First-principles data

We ran DFT-r2SCAN on Ga₂PSb (P3m1) and found that its unit cell volume (4 atoms) is 97.57 Å³ and its volume per atom is 24.39 Å³. When C14H12F12I2N2 (P-1) is calculated with DFT (LDA), the unit cell volume is 438.5 Å³, the number of formula units Z is 1 and the volume per atom is 10.44 Å³. When AgSrSF (P4/nmm) is calculated with r²SCAN+rVV10, the cell volume is 148.0 Å³ and the number of formula units Z is 2. We ran MS1 on Al2Te3 (Imm2) and found that its volume of the unit cell (Z = 2) is 334.2 Å³ and its volume per atom is 33.42 Å³. When TlHBr₂ (I4/mcm) is calculated with DFT-PBEsol, the unit cell volume (Z = 4) is 427.4 Å³. When HgBa₃N₂O (P4/mmm) is calculated with DFT (LDA), the unit cell volume is 151.9 Å³, the number of atoms in the cell is 7 and the volume per atom is 21.70 Å³. When HfSiGe (F222) is calculated with DFT-PBEsol, the unit cell volume is 394.9 Å³, the number of atoms in the cell is 24 and the volume per atom is 16.45 Å³. When wurtzite AlP (P6₃mc) is calculated with GFN1-xTB (tight binding), the volume of the conventional unit cell is 86.02 Å³ and the number of atoms in the cell is 4.